First-principles data

AgAl5Te8 (No. 111), at 600 kelvin by r2SCAN+rVV10 -> median speed (heat carriers along the best direction) 1.1 km/s, median lifetime (heat carriers along the best direction) 7.8 ps